DFT results

Within MACE-MPA-0 (machine-learned potential), CsRbPb2STe2 (space group Cm) (remark: doubtful: it relaxed to a cell whose proportions differ from the given one's by over 8%) is found to have a formation energy from the elements of -0.72 eV/atom. Ce2SI2 (space group R-3m) was studied in r2SCAN+rVV10, where its formation energy from the elements equals -1.90 eV/atom. TlSr2FeO5 (space group Cmc21) was studied in r2SCAN+U, where its formation energy from the elements equals -2.14 eV/atom. MnRh (space group Pmma) was studied in RPA@PBEsol (remark: not the ground state; doubtful: it includes the strain energy of another functional's geometry), where its formation energy from the elements equals -0.10 eV/atom. Within optPBE-vdW, vanadium titanium tin carbide (VTiSn2C4) (space group P3m1) is found to have a formation energy from the elements of 0.42 eV/atom. Within r²SCAN, Au7Sn3 intermetallic (space group C2/m) is found to have a formation energy from the elements of -0.03 eV/atom. Within r2SCAN+rVV10, Tl3TiSb3S8 (space group R-3m) is found to have a formation energy from the elements of -0.60 eV/atom. Sc13Ni6In (space group R-3m) was studied in r²SCAN, where its formation energy from the elements equals -0.38 eV/atom.